With PET-OMAD-S (machine-learned potential), we obtain for Cs₂CuAlI₆ (space group P4/mmm, No. 123) a unit-cell volume (Z = 1) of 355.8 Å³ and a volume per atom of 35.58 Å³.
Calculations on Mg₂Sb (space group Fm3̄m, No. 225) with revPBE+D3(BJ) yield a unit-cell volume of 304.9 Å³ and a number of formula units Z of 4.